Calculated properties

Within r²SCAN+rVV10, P-3m1 SnS2(0001) on P63/mmc InSe(0001) is found to have an ideal work of separation (W_sep) of 0.218 J/m², a closest atomic contact across the interface of 3.54 Å and an interface dipole of -0.0346 eV.

Within r²SCAN+U, Mn₂Ti₃VP₆O₂₄ in #1 is found to have a B0 of 137 GPa.

Within r²SCAN, Cu₂SrAs₂ in #139 (remark: has imaginary modes) is found to have a phonon ω_min (imaginary modes negative) of -44 cm⁻¹ and a maximum phonon frequency of 199 cm⁻¹.

InGa3AlP5 in R3m was studied in GGA-PBEsol, where its frequency of the lowest Γ-point optical mode (negative values denote imaginary frequencies) equals 47.34 cm⁻¹.

C8H9NSe in P-1 was studied in GW (G0W0@r²SCAN), where its computed min. direct gap equals 4.256 eV.

two-layer NbRuTe₄ was studied in r²SCAN+rVV10, where its out-of-plane interlayer force constant per unit area equals 52.0 GPa/nm, its shear stiffness equals 23.2 GPa/nm and its spacing between the closest atomic planes of the two layers equals 2.630 Å.

Within HSE, ZnSrO₂ in #166 (+1.2% biaxial strain in the (0001) plane) is found to have a strain along the (0001) plane normal of -0.571 %.

Within r²SCAN+U, FeV2O6 in C2/c is found to have an electron effective mass along a direction 20° from [001] of 4.0 m0, an effective electron mass at 20° to the a* axis of 14 m0 and a me*[010] of 30 m0.

Within GGA-PBEsol, TiAgAl in P63/mmc is found to have a computed bandgap energy of 0.0 eV.

Ge₂Sn₄SiC in #38 (-0.8% uniaxial strain along [100]) was studied in GGA-PBEsol, where its frequency of the lowest Γ-point optical mode (negative values denote imaginary frequencies) equals 38.32 cm⁻¹.

Within r²SCAN, Pd3In7 in Im-3m (at 300 K) is found to have a median mean free path of heat carriers of 43 nm, a median vg (heat carriers) of 1.9 km s⁻¹ and a median τph (heat carriers) of 21 ps.

Within r²SCAN+U, the (201̄) surface plane of Sr₂CoB₂O₆ in #12 (top layer O, then B) is found to have a magnetization integrated within the sphere around each topmost Co atom of 2.58 Bohr magnetons.

Within r²SCAN, Al₈Pd₄Sr in #139 is found to have a hyperbolic spectral bandwidth Δ(ħω) of 0.00 eV and a mean imaginary part of the interband dielectric function from 800 to 2500 nm of 37.

V₅CuLi₄O₁₅Cl in #75 was studied in r²SCAN+U, where its magnetization M equals 0.0 Bohr magnetons per atom.

C₁₂H₁₂Cl₃N₂Sb in #2 was studied in r²SCAN+rVV10, where its 5s-projected electron count per Sb site in the occupied bands equals 1.9, its normalized first moment of the occupied Sb 5s projected density of states about the VBM equals -7.01 eV, its 5p-projected electron count per Sb site in the occupied bands equals 1.7, its normalized first moment of the occupied Sb 5p projected density of states about the VBM equals -3.68 eV, its 3p-projected electron count per Cl site in the occupied bands equals 5.5 and its normalized first moment of the occupied Cl 3p projected density of states about the VBM equals -2.10 eV.

low-cristobalite GaPO₄ (at 300 K) was studied in r²SCAN, where its 50% quantile of the κL-weighted phonon frequency distribution equals 51 cm⁻¹.

Ir₂YLaB₂N₂ in #99 was studied in r²SCAN, where its ρλ figure of merit along the worst transport axis equals 36.2 ×10⁻¹⁶ Ω m².

CuTa₂P₆O₂₁ in #14 was studied in HSE, where its computed Eg^dir equals 4.26 eV and its bandgap calculated with spin–orbit coupling (SOC) equals 4.23 eV.

Within HSE, V₄Cu₃AgO₁₂ in #204 is found to have a magnitude of the largest V magnetic moment within atomic spheres of 0.76 Bohr magnetons and a magnitude of the largest Cu magnetic moment within atomic spheres of 0.70 Bohr magnetons.

PdZnMgO₄ in #74 was studied in r²SCAN, where its static εr equals 11.

Within PET-OMat-S (machine-learned potential), Fe4MnPd3 in P4/mmm (remark: without LO-TO splitting) is found to have a maximum zone-center phonon frequency (no LO-TO splitting) of 265 cm⁻¹.

Within r²SCAN+SOC, holes in Ba3P3N7 in P2/c is found to have a S (600 K, doping 1e+18 cm⁻³) of 718 μV K⁻¹, a S (600 K, doping 1e+19 cm⁻³) of 520 μV K⁻¹, a S (600 K, doping 1e+20 cm⁻³) of 322 μV K⁻¹ and a S (600 K, doping 1e+21 cm⁻³) of 127 μV K⁻¹.

V₃CaO₅ in #63 (start: r²SCAN) was studied in spin-polarised G0W0@r²SCAN (with PBEsol+U's spin-orbit coupling added), where its conduction band edge spin splitting (r2SCAN+G0W0 with SOC) equals 0.00 eV and its energy of the lowest unoccupied d level above the conduction band minimum (G0W0 on r2SCAN, with SOC) equals 0.00 eV.

Zr₆AsSe₂ in #58 was studied in r²SCAN, where its 4p-projected electron count per Se site in the occupied bands equals 4.4 and its mean energy of the filled selenium 4p states measured from the Fermi level equals -5.39 eV.